Simulation summary

Task: estimate the r²SCAN result for the Sr-Ti pair (Sr_Zr–Ti_Zr) in monoclinic ZrO2 (remark: the host may rearrange around Sr_Zr–Ti_Zr(0)).
Answer: metastable trap level Et − Ev (0/-1) 0.72 eV